DFT results

crystal	symmetry	system	theory	remark	result
As$_{2}$CsSe$_{3}$	Pnma	Cl-on-Se substitution, 4c lattice site at (0.09, 0.25, 0.59) in reduced coordinates	HSE06	-	transition level above valence band (+1/0) 1.32 eV; transition level below conduction band (+1/0) 0.76 eV; transition level above valence band (0/-1) 1.34 eV; transition level below conduction band (0/-1) 0.74 eV
PbAs2O6	P-31m	Mo on As's site	HSE06	-	transition level above valence band (+1/0) 1.44 eV; transition level below conduction band (+1/0) 2.42 eV
Sr3Al3Ge2SbO14	P321	Li on Sr's site	HSE06	further charges may be stable	transition level above valence band (0/-1) 1.01 eV; transition level below conduction band (0/-1) 4.46 eV
O$_{12}$Sc$_{2}$Se$_{4}$Sr	P$\bar{1}$	La-on-Sr substitution	HSE06	-	transition level above valence band (+1/-1) 3.43 eV; transition level below conduction band (+1/-1) 2.20 eV; transition level above valence band (-1/-3) 4.07 eV; transition level below conduction band (-1/-3) 1.55 eV